DFT results

- barium scandium iridium oxide (Ba4ScIr3O12) (space group R-3m, No. 166): r²SCAN B/G 3.38, longitudinal sound velocity 4.69 km s⁻¹, transverse speed of sound 2.16 km s⁻¹, average acoustic velocity 2.43 km s⁻¹, Debye temperature 301 K, glass limit of κ_lat 0.86 W m⁻¹ K⁻¹
- hafnium nickel bismuth antimonide (Hf3Ni4Bi2Sb2) (space group I-42m, No. 121): r²SCAN electron Fröhlich coupling constant 0.121, e⁻ polaron binding energy 3.5 meV, polaron mass for electrons 0.38 m_0, valence-band Fröhlich constant 0.155, binding energy E_pol of a hole polaron 4.5 meV, hole polaron effective mass 0.55 m_0
- Cu3PSe2S2 (space group Pmn2_1, No. 31), Se vacancy, under growth conditions most conducive to the defect, on the 2a site at (0, 0.14, 0.61): r²SCAN with HSE06 band edges (remark: further charges may be stable) E_form at the VBM (q = 0) 0.92 eV
- tin sulfide (SnS) (space group P-1, No. 2): r²SCAN+rVV10 shifted to the HSE06 gap calculated optical absorption onset relative to Eg 0.61 eV, direct absorption onset at α = 10 μm⁻¹ 2.03 eV, α_dir(589 nm) 14 per μm, ideal solar conversion efficiency of a 0.5 micron thick PV cell without phonon-assisted absorption 15.9 %